DFT results

## PdSr$_3$La (I4mm)
AM05 results
cell volume V (10 atoms): 425.0 Å³

## TaZr3C2N2 (P-6m2)
PBEsol results
unit-cell volume (8 atoms): 94.11 Å³

## CoNiCu2 (Pmm2)
EAM (force field) results
cell volume V (8 atoms): 91.39 Å³
volume per atom: 11.42 Å³

## Nb$_4$Ta$_2$C$_3$N$_3$ (P3m1)
MACE-MPA-0 (machine-learned potential) results
cell volume: 133.1 Å³
number of atoms in the cell: 12
volume per atom: 11.09 Å³